{"formula": "TlRe3Se4Cl2", "sg": "P-1", "xc": "r²SCAN+rVV10", "volume of the unit cell [Å³]": 472.0, "number of atoms in the cell": 20}
{"formula": "Sc2CaTe4", "sg": "No. 62", "xc": "r2SCAN", "volume of the unit cell (28 atoms) [Å³]": 842.0, "volume per atom [Å³]": 30.07}
{"formula": "Ge2MoO7", "sg": "No. 14", "xc": "r²SCAN+rVV10", "volume of the unit cell [Å³]": 820.8, "number of formula units Z": 8}
{"formula": "Sc3O", "sg": "No. 167", "xc": "SevenNet-0 (machine-learned potential)", "volume of the unit cell (hexagonal axes) [Å³]": 433.1, "number of atoms in the cell": 24}
{"formula": "Rh2ZnGe", "sg": "Fm-3m", "xc": "r2SCAN", "volume of the unit cell (Z = 4) [Å³]": 215.5}
{"formula": "AgLi2N", "sg": "P4/mmm", "xc": "PBEsol", "volume of the unit cell (Z = 1) [Å³]": 62.44, "volume per atom [Å³]": 15.61}
{"formula": "NiNb2C", "sg": "No. 194", "xc": "r2SCAN", "volume of the unit cell (Z = 2) [Å³]": 107.3}
{"formula": "MgSrBaS2I2", "sg": "No. 107", "xc": "r2SCAN", "volume of the unit cell (Z = 2) [Å³]": 432.9}
{"formula": "MoHfLi2O6", "sg": "No. 146", "xc": "PBEsol", "volume of the unit cell (hexagonal axes) [Å³]": 315.8, "number of formula units Z": 3}
{"formula": "UPb2CaO6", "sg": "No. 14", "xc": "r2SCAN", "volume of the unit cell (20 atoms) [Å³]": 314.6, "volume per atom [Å³]": 15.73}
{"formula": "titanium", "sg": "No. 191", "xc": "r2SCAN", "volume of the unit cell (3 atoms) [Å³]": 51.04, "volume per atom [Å³]": 17.01}
{"formula": "Bi2ScO4Br", "sg": "No. 123", "xc": "PBEsol", "volume of the unit cell [Å³]": 128.5, "number of atoms in the cell": 8, "volume per atom [Å³]": 16.06}
{"formula": "SrCs4O3", "sg": "No. 61", "xc": "r2SCAN", "volume of the unit cell (64 atoms) [Å³]": 2013}
{"formula": "GaMn3Hf2", "sg": "No. 194", "xc": "SevenNet-l3i5 (machine-learned potential)", "volume of the unit cell (12 atoms) [Å³]": 176.5}
{"formula": "ZrTaW2C4", "sg": "C2/m", "xc": "PBEsol", "volume of the unit cell (Z = 2) [Å³]": 175.0, "volume per atom [Å³]": 10.94}
{"formula": "MgZnSiO4", "sg": "Imma", "xc": "PBE+D3", "volume of the unit cell (Z = 4) [Å³]": 273.3, "volume per atom [Å³]": 9.762}
{"formula": "BaCu2As2", "sg": "I4/mmm", "xc": "r²SCAN+rVV10", "volume of the unit cell (Z = 2) [Å³]": 204.4, "volume per atom [Å³]": 20.44}
{"formula": "CuAu2", "sg": "No. 164", "xc": "EAM (force field)", "volume of the unit cell (Z = 1) [Å³]": 44.58}
{"formula": "ZnSr", "sg": "No. 166", "xc": "LDA", "volume of the unit cell (hexagonal axes) [Å³]": 374.3, "number of atoms in the cell": 12}
{"formula": "TaCu3SeS3", "sg": "No. 160", "xc": "PET-OMAD-S+D3(BJ) (machine-learned potential)", "volume of the unit cell (hexagonal axes) [Å³]": 461.8, "number of atoms in the cell": 24}
{"formula": "Cu5CoY6", "sg": "No. 71", "xc": "MACE-MPA-0 (machine-learned potential)", "volume of the unit cell [Å³]": 500.9, "number of atoms in the cell": 24}
{"formula": "RuZrSi", "sg": "No. 189", "xc": "r2SCAN", "volume of the unit cell [Å³]": 142.9, "number of formula units Z": 3}
{"formula": "GaZnBa", "sg": "No. 187", "xc": "WC", "volume of the unit cell [Å³]": 83.14, "number of atoms in the cell": 3}
{"formula": "ReWSe4", "sg": "No. 6", "xc": "PBE+D3(BJ)", "volume of the unit cell [Å³]": 242.0, "number of formula units Z": 2}